Simulation summary

We ran MS0 on Ba2ZrPbO6 (Fm-3m) (-0.5% uniaxial strain along [111]) and found that its strain energy per atom is 0.299 meV atom⁻¹ and its axial stress under uniaxial loading (tensile positive) is -0.945 GPa.
We ran r2SCAN + SOC on electrons in CoAsS (Pmn21) (remark: The undoped crystal's own electrons and holes change the coefficient by 10 μV/K or more up to 10¹⁹ per cm³ at 300 K, up to 10²⁰ at 600 K and up to 10²⁰ at 900 K, and the second set's often at heavier doping and lower temperature too. Those values, of which some even have their sign reversed, hang on the gap, and on giving electrons and holes the same relaxation time. r2SCAN usually makes a gap too narrow. HSE06 gives these bands a gap of 0.78 eV) and found that its Seebeck coefficient at 900 K and a carrier concentration of 1e+18 cm⁻³ is 14 uV/K, its Seebeck coefficient at 900 K and a carrier concentration of 1e+19 cm⁻³ is 3 uV/K, its Seebeck coefficient at 900 K and a carrier concentration of 1e+20 cm⁻³ is -96 uV/K and its Seebeck coefficient at 900 K and a carrier concentration of 1e+21 cm⁻³ is -156 uV/K.
We ran r2SCAN+rVV10 on Ni$_5$Ga$_2$Te$_4$ (P-3m1, No. 164) and found that its N(E$_F$) including spin-orbit coupling is 0.50 per eV per atom.
We ran DFT-r2SCAN on YIrZn (Cmcm, No. 63) and found that its B$_0$ is 126 GPa.
We ran r2SCANh on Ca3HgTi4O12 (P42mc) and found that its high-frequency dielectric constant ε$_∞$ is 5.59, its min ω$_{opt}$(Γ) is -129 1/cm and its wavenumber of the highest vibrational mode at the Brillouin zone center with TO–LO splitting is 827 1/cm.
When Sr$_2$Pd$_4$Bi$_3$ (Cmce, No. 64) is calculated with DFT-r2SCAN, the interband imaginary permittivity ε″ at 3 eV is 9.8 and the interband imaginary permittivity ε″ at 5 eV is 7.9.
When P63/mmc Nb4AlC3(0001) on I4/mcm RbN3(100) is calculated with r2SCAN+rVV10 with HSE06 band edges (remark: this method failed a lab check: a barrier's change between two metals on one substrate), the Schottky barrier to the conduction band is 1.57 eV and the Schottky barrier to the valence band is 3.99 eV.
We ran r2SCAN+rVV10 on the ScPd$_3$(110) (Pm-3m)/GaN(110) (F-43m) interface (remark: this method failed a lab check: work of separation) and found that its ideal work of separation is 2.35 J m⁻².
When BaAg$_4$Al (P-6m2, No. 187) is calculated with DFT-r2SCAN, the B$_0$ is 64 GPa.
We ran DFT-HSE06 on SrSn$_2$GeBr$_8$ (P2/m, No. 10) and found that its computed E$_g$ is 2.47 eV.
We ran DFT-r2SCAN on Zr2NbB6 (P6/mmm) and found that its g(E$_F$) is 0.21 per eV per atom.
When Sc2CoSi2 (Pbam) is calculated with DFT-r2SCAN, the enthalpy of formation is -0.73 eV atom⁻¹.
We ran DFT-r2SCAN on MnV$_2$Te$_4$ (C2/m, No. 12) (remark: metallic, and in good metals electrons carry most of the heat) and found that its Pugh's ductility index (B/G) is 1.91, its speed of sound (longitudinal) is 3.78 km s⁻¹, its v$_t$ is 2.10 km s⁻¹, its average speed of sound is 2.34 km s⁻¹, its Θ$_D$ is 237 K and its theoretical minimum κ$_L$ is 0.52 W m-1 K-1.
We ran DFT-r2SCAN on BaAlNpO$_6$ (P312, No. 149) and found that its formation energy relative to the convex hull is 142 meV atom⁻¹, its cohesive energy is 5.97 eV atom⁻¹, its ρ is 5.97 g/cm3 and its E$_{form}$ (SOC) is -3.016 eV atom⁻¹.
We ran DFT-PBEsol on 2H-BaNiO3 ((10-10) biaxial strain, ε = -1.5%) and found that its lowest q = 0 optical phonon frequency ν$_{opt}$ (minus sign if imaginary) is 31.00 1/cm.
When WNi$_4$Al (F-43m, No. 216) is calculated with MACE-MPA-0 (machine-learned potential), the G$_{Hill}$ is 79.74 GPa, the modulus of elasticity (Hill average) is 212.8 GPa, the elastic stiffness constant C$_{11}$ is 290.7 GPa, the elastic stiffness constant C$_{12}$ is 175.8 GPa, the elastic stiffness constant C$_{44}$ is 99.34 GPa and the ν$_H$ is 0.334.
We ran DFT-PBEsol on Ru$_2$O$_3$ (Cmcm, No. 63) and found that its computed E$_g$ is 0.00 eV.
When holes in the valence band of MgHg$_2$CdS$_4$ (I-42m, No. 121) is calculated with HSE06 + SOC, the Seebeck coefficient at 300 K and a carrier concentration of 1e+18 cm⁻³ is 576 uV/K, the Seebeck coefficient at 300 K and a carrier concentration of 1e+19 cm⁻³ is 380 uV/K, the Seebeck coefficient at 300 K and a carrier concentration of 1e+20 cm⁻³ is 197 uV/K and the Seebeck coefficient at 300 K and a carrier concentration of 1e+21 cm⁻³ is 73 uV/K.
When Ba$_2$Mn$_2$FeCoP$_4$ (C222, No. 21) (at 3 GPa) is calculated with DFT-r2SCAN, the lowest q = 0 optical phonon frequency ν$_{opt}$ (minus sign if imaginary) is 95.75 1/cm.
We ran DFT-r2SCAN on ScNiAl$_4$ (Cmcm, No. 63) and found that its principal component of the electric field gradient at the scandium site is 2.57 ×10²¹ V/m², its η$_Q$(Sc) is 0.35, its magnitude of the Sc quadrupole coupling constant is 13.7 MHz, its highest pure quadrupole resonance frequency of scandium is 2.90 MHz, its principal component of the electric field gradient at the nickel site is 2.14 ×10²¹ V/m² and its η$_Q$(Ni) is 0.92.
When ZrTi$_2$SnS$_8$ (C2/m, No. 12) (+3% [010]/[001] shear strain) is calculated with DFT-PBEsol, the mean density of states in a window of roughly ±0.4 eV centred on E$_F$ is 0.215 states/eV per atom, the strain energy per atom is 1.061 meV atom⁻¹ and the tangential stress is 0.535 GPa.
When Ba6RhPt2Ag (R3) is calculated with DFT-r2SCAN, the Ba-5d N(E$_F$) per eV per Ba atom is 0.59, the Rh-4d N(E$_F$) per eV per Rh atom is 0.15, the Pt-5d N(E$_F$) per eV per Pt atom is 0.063 and the Ag-4d N(E$_F$) per eV per Ag atom is 0.016.
We ran B3LYP on Cd$_2$SnGeN$_4$ (I-4, No. 82) (in the unit cell of Zn$_2$SnGeN$_4$) and found that its lowest q = 0 optical phonon frequency ν$_{opt}$ (minus sign if imaginary) is 102.8 1/cm.
We ran r2SCAN+U on Cu$_3$SnF$_8$ (C222, No. 21) and found that its saturation magnetization is 0.066 T and its electron spin polarisation at ε$_F$ is -100 %.